Calculated properties

We ran r2SCAN+rVV10 on amorphous BCN:H (20 at.% B, 12 at.% C, 18 at.% N and 50 at.% H, 1.810 g/cm3) (remark: a learned potential made the glass; the glass is under strong stress) and found that its vibrational entropy at 300 K is 0.722 k_B per atom and its zero-point energy is 229 meV/atom.

When Ti2Fe2RhPdAl2 (P-4m2) is calculated with PBEsol+DMFT, the electronic heat capacity coefficient γ is 14.272 mJ/(mol K²).

When a 2D slab of NbSn$_2$S$_6$ (R$\bar{3}$) (1 layer) is calculated with PBEsol+DMFT, the electronic heat capacity coefficient γ is 6.057 mJ/(mol K²).

When Ti$_5$RuPd$_4$ (P4/mmm) is calculated with DFT (r2SCAN), the energy above hull is 45 meV/atom, the cohesive energy is 5.18 eV/atom, the states at Fermi level is 0.79 per eV per atom, the unenhanced Sommerfeld coefficient is 18.7 mJ/(mol K²) and the density is 8.23 g/cm³.

We ran PBEsol+DMFT at 600 K with a fixed double counting on Ti$_3$VMn$_2$C (P4/mmm) and found that its magnetic ions' share of the states at the poorer edge of the gap by DMFT, taken as 0 if there is no gap or a wide band sets it is 0.00 % and its electronic heat capacity coefficient by DMFT is 25.9 mJ/(mol K²).

When amorphous La$_{35.2}$Al$_{4.8}$O$_{60}$ is calculated with r2SCAN+rVV10 (remark: a learned potential made the glass), the vibrational entropy at 300 K is 3.09 k_B per atom and the zero-point energy is 52.0 meV/atom.

We ran r2SCAN+rVV10 on Bi$_3$Sb$_2$ (Cm) and found that its cohesive energy is 2.65 eV/atom, its states at Fermi level is 0.03 per eV per atom, its unenhanced Sommerfeld coefficient is 0.35 mJ/(mol K²), its density is 8.58 g/cm³ and its formation energy with spin-orbit coupling is 0.019 eV/atom.

When BiInS (C2/m) is calculated with r2SCAN+rVV10, the vibrational entropy (50 K) is 27.3 J/(mol K), the vibrational entropy (100 K) is 57.3 J/(mol K), the vibrational entropy (200 K) is 99.9 J/(mol K), the vibrational entropy (298 K) is 127.5 J/(mol K), the vibrational entropy (600 K) is 178.5 J/(mol K) and the vibrational entropy (1000 K) is 216.3 J/(mol K).

When CaMg$_2$H$_6$ (P$\bar{3}$1m) is calculated with r2SCAN, harmonic, at constant volume, the harmonic heat capacity at 298 K by r2SCAN is 107.1 J/(mol K).

We ran PBEsol+DMFT on Nb2MoWS6Se2 (P1) and found that its electronic heat capacity coefficient γ is 6.77 mJ/(mol K²).

When DyMnSn$_2$ (Pbam) is calculated with DFT (r2SCAN), the energy above hull is 0.0 meV/atom, the states at Fermi level is 0.48 per eV per atom, the unenhanced Sommerfeld coefficient is 4.48 mJ/(mol K²), the density is 8.22 g/cm³, the net moment without 4f moments is 3.74 μB per formula unit and the formation energy with spin-orbit coupling is -0.495 eV/atom.

We ran DFT (r2SCAN) on RhPt$_2$Cu (I4/mmm) and found that its energy above hull is 29 meV/atom, its cohesive energy is 5.26 eV/atom, its states at Fermi level is 1.01 per eV per atom, its unenhanced Sommerfeld coefficient is 9.56 mJ/(mol K²), its density is 16.46 g/cm³ and its formation energy with spin-orbit coupling is -0.089 eV/atom.